1. CsBiF6 (space group R-3): HSE06 volume of the unit cell (hexagonal axes, 24 atoms) 493.9 Å³, volume per atom 20.58 Å³
2. tetragonal B2NbO8Ta (space group I-4m2): PBEsol volume of the unit cell 212.1 Å³, number of formula units Z 2
3. monoclinic Al2Ba2Se5 (space group C2/c): r²SCAN volume of the unit cell 1115 Å³, number of formula units Z 4
4. B2 AlPt (space group Pm-3m): PBEsol volume of the unit cell 28.78 Å³, number of atoms in the cell 2, volume per atom 14.39 Å³
5. rhombohedral bismuth arsenide (space group R3): r2SCAN+D4 volume of the unit cell (hexagonal axes, Z = 84) 5141 Å³
6. In3GaSb4 (space group Pmm2): MACE-MPA-0 (machine-learned potential) volume of the unit cell 275.4 Å³, number of formula units Z 1
7. OsPTe (space group P21/c): r²SCAN volume of the unit cell 226.1 Å³, number of formula units Z 4, volume per atom 18.84 Å³
8. monoclinic As2La5SSc (space group Cm): SevenNet-l3i5 (machine-learned potential) (remark: doubtful: it relaxed to a cell whose proportions differ from the given one's by over 8%) volume of the unit cell (18 atoms) 527.4 Å³
9. tetragonal FeLuSi (space group P4/nmm): mBEEF volume of the unit cell 96.90 Å³, number of formula units Z 2
10. triclinic Br2Cl4Ti3 (space group P1): PET-OMat-S+D3(BJ) (machine-learned potential) volume of the unit cell (Z = 1) 181.7 Å³
11. trigonal Mn6Nb2Ti3Zn (space group P-3m1): r²SCAN volume of the unit cell (Z = 1) 177.7 Å³
12. Al4NP3 (space group Cm): GFN1-xTB (tight binding) volume of the unit cell (Z = 2) 306.6 Å³, volume per atom 19.16 Å³